First-principles data

formula; space group; case; functional; remark; result
delafossite CuAlO2; R-3m; temperature: 300; Boltzmann equation in r2SCAN; -; "mean relative phonon linewidth at 300 K (BTE, r2SCAN) 1.91 %; relative coherence contribution to the lattice thermal conductivity at 300 K (BTE, r2SCAN) 0.25 %"
K3NaSeSCO3; P1; -; hybrid DFT (HSE06); -; "theoretical Eg^dir 2.92 eV; theoretical electronic band gap Eg with SOC included 2.86 eV"
RhNi2Sc; P4/mmm; -; DFT (r2SCAN); -; "distance between nearest nickel atoms 2.63 Å; nearest-neighbour Sc–Rh distance 2.63 Å"
PbIn2AgBa; I4mm; -; DFT (r2SCAN); -; E_f -0.46 eV per atom
Zn5Ir2; C2/c; -; DFT (r2SCAN); -; "rigidity modulus 48.8 GPa; Young's modulus 130 GPa; Poisson's ratio (μ) 0.33; mass density 12.1 g/cm^3; modulus of hydrostatic compression 123 GPa; Ranganathan–Ostoja-Starzewski anisotropy index 0.74"
Gd2GeO5; Pnma; -; DFT (r2SCAN); -; "4p orbital population per Ge atom (occupied states) 1.0; centroid of the occupied Ge 4p PDOS (E_VBM = 0) -4.17 eV; 2p orbital population per O atom (occupied states) 4.9; centroid of the occupied O 2p PDOS (E_VBM = 0) -2.13 eV"
Ti2YN3; I4/mmm; under 6 GPa; DFT (r2SCAN); -; "length of lattice vector a 3.164 Å; unit cell dimension c 13.18 Å; mass density 5.707 g/cm^3; mean nearest-neighbor separation 2.075 Å; distance from yttrium to the closest atom in its first coordination shell 2.237 Å; maximum first-shell bond length around yttrium 2.324 Å"
Ni2GeSi; Pmn21; (111) surface, no spin; DFT (r2SCAN); -; E_surf 1.63 J/m2
C7H8Cl3N; P21/c; -; r2SCAN+rVV10 shifted to the HSE06 gap; -; "direct optical absorption onset E_onset at 1 μm⁻¹ 3.98 eV; theoretical absorption onset relative to the band gap 0.07 eV; direct optical absorption onset E_onset at 10 μm⁻¹ 4.04 eV; α at 589 nm (direct transitions only) 0.00 per μm; maximum theoretical PV efficiency for a 0.5-micrometer-thick absorber (direct absorption only) 0.0 %"
lithium pyroarsenate; P-1; temperature: 600 K; DFT (r2SCAN); -; "κph 3.1 W/m-K; κL (isotopically pure) 3.1 W/m-K; lattice thermal conductivity of a polycrystal with 100 nm grains 2.5 W/m-K; lattice thermal diffusivity αL 0.97 mm²/s; isochoric heat capacity per unit volume 3.20 MJ/(m³ K); heat-capacity-weighted anharmonic linewidth-to-frequency ratio in percent 4.6"
SnPd3Ba; Imma; -; DFT (r2SCAN); -; "ε″ (interband, 3 eV) 8.6; ε″ (interband, 5 eV) 4.0"
orthorhombic vanadium pentoxide; Pmmn; Cl_O center, 4e site at (0.25, 0.1, 0.49), most favorable growth conditions for the defect; r2SCAN+rVV10 with HSE06 band edges; further charges may be stable; formation energy at the VBM for charge state 0 1.77 eV
α-magnesium antimonide; -; Te_Sb center; hybrid DFT (HSE06); -; "transition level ε(+/0) measured from the VBM 0.62 eV; transition level ε(+/0) measured down from the CBM 0.00 eV"
Cm2SiI2; P-3m1; -; r2SCAN+rVV10; -; "volume-normalised absorption cross-section of a small spherical particle in water over 400–700 nm 11 μm²/μm³; volume-normalised absorption cross-section of a small spherical particle in water over 700–1350 nm 7.4 μm²/μm³"
Sr2As; I4/mmm; -; r2SCAN+rVV10; may be too low, without LO-TO splitting; phonon cut-off frequency ν_max 174 1/cm
V2OF7; Cm; -; r2SCAN+U+rVV10; -; E_f -2.77 eV per atom
ordered Rb0.5K0.5O3; C2/m; -; DFT (r2SCAN); -; "electron effective mass along the b axis 4.6 m₀; conduction-band effective mass along c 6.1 m₀"
Sn3Sc5Si; P63/mcm; -; DFT (r2SCAN); -; density of states at the Fermi level with spin-orbit coupling 0.54 per eV per atom
Ni2LuYSb2; P-4m2; m/n superlattice, m = 1, n = 1; DFT-PBEsol; -; "polycrystalline shear modulus in the Voigt-Reuss-Hill approximation 65.16 GPa; isotropic Young's modulus in the Voigt–Reuss–Hill (VRH) scheme 161.8 GPa; VRH Poisson's ratio 0.242; aggregate compressional wave velocity VP 4.716 km s⁻¹; polycrystalline shear wave velocity 2.752 km s⁻¹; θD from the mean sound velocity 334.3 K"
ScRuSi; P-62m; -; DFT (r2SCAN); -; room-temperature resistivity 97.6 uOhm cm
PaLaN2Te; I4mm; temperature: 600 K; DFT (r2SCAN); -; "intragranular κ_lat along the a axis (grain size 100 nm) 4.6 W/m-K; b-axis lattice thermal conductivity of a single 100 nm grain 4.6 W/m-K; lattice thermal conductivity along the c axis within a single 100 nm grain 0.82 W/m-K"
Rb2MnBr6; Fm-3m; -; r2SCAN+U+rVV10; -; theoretical band gap 0.43 eV
cubic Fe(100) deposited on defect chalcopyrite ZnAl2Se4(100); -; -; r2SCAN+rVV10; this method failed a lab check: work of separation; W_sep 1.39 J/m2
Zn3Mg4; I4/mmm; -; DFT (r2SCAN); -; "3d orbital population per Zn atom (occupied states) 10; occupied Zn 3d band centre relative to EF -7.81 eV"
tetragonal InGaP2(100) [zincblende (110)] deposited on rhombohedral KNdS2(10-14); -; -; r2SCAN+rVV10; -; "W_sep 0.685 J/m2; shortest distance across the interface 2.67 Å; interfacial dipole 1.52 eV"
BiHoRb2S4; P2/m; -; hybrid DFT (HSE06); 4f levels left out; theoretical Eg^dir 2.98 eV
C10H16Br2N2Ni; P-1; -; r2SCAN+rVV10 shifted to the HSE06 gap; -; "RI (long-wavelength limit) 1.71; high-frequency dielectric constant ε∞ 2.93; 589 nm refractive index 1.74; birefringence in the long-wavelength limit 0.105; birefringence at 589 nm 0.112; νd 33"
zinc blende beryllium sulfide; F-43m; (001)-plane biaxial strain: +1%; DFT (LDA); -; theoretical direct gap Eg,dir 5.388 eV
monoclinic copper(II) fluoride; -; temperature: 300 K; DFT (r2SCAN); -; "cubic anharmonic force as a percentage of the harmonic force at classical thermal displacements 22; percent 4-phonon contribution to τ⁻¹ of heat-carrying phonons 13; percent of lattice heat conduction due to interband phonon tunneling 5"
Al3PdCo2Zr3; P-62m; -; DFT (r2SCAN); -; E_f -0.62 eV per atom
famatinite Cu3SbS4; I-42m; electrons; HSE06+SOC; -; "Seebeck coefficient α for a doping density of 1e+18/cm³ at 300 K -420 μV/K; Seebeck coefficient α for a doping density of 1e+19/cm³ at 300 K -236 μV/K; Seebeck coefficient α for a doping density of 1e+20/cm³ at 300 K -94 μV/K; Seebeck coefficient α for a doping density of 1e+21/cm³ at 300 K -27 μV/K"
MgBaGe; P4/nmm; -; DFT (r2SCAN); -; E_f -0.64 eV per atom